First-principles data

With r²SCAN, we obtain for Hf2Mn12P7 [P-6] a formation enthalpy of -0.70 eV per atom.
Calculations on PbHCl₃ [P1̄, no. 2] with r2SCAN+rVV10 yield a mean Bader charge on lead atoms of 1.32 e, a mean Bader charge on hydrogen atoms of 0.39 e and a mean Bader charge on chlorine atoms of -0.57 e.
Calculations on ZnInPS [R3m, no. 160] with AMSET without the carriers' screening of phonons (r2SCAN's bands fitted to HSE06's, with spin-orbit coupling) yield an AMSET hole drift mobility at T = 600 K of 26 cm2/V·s, a (S²σ)_max for hole doping (AMSET, T = 600 K) of 14.6 μW/(cm K²), an AMSET thermopower at 600 K for 10¹⁹ cm⁻³ hole doping of 380 μV/K, a p-type zT_max at 600 K for an assumed κ_lat of 0.52, an AMSET-calculated p-type mobility at 600 K along the axis with the second-highest mobility of 37 cm2/V·s and an intrinsic hole–polar-phonon scattering rate at 600 K of 111.8 per ps.
Calculations on Ca₄Al₆O₁₃ (tetracalcium trialuminate) [I4̄3m, no. 217] with r²SCAN yield an electron Fröhlich coupling constant of 2.47, a binding energy of the electron polaron of 157 meV, an electron polaron effective mass of 0.78 m0 and an effective LO phonon energy ħω_LO of 61 meV.